First-principles data

formula, space group, method, interband ε2 (3 eV), interband ε2 (5 eV)
orthorhombic Sc4ZrSb5, "Immm, no. 71", r2SCAN+rVV10, 15, 7.9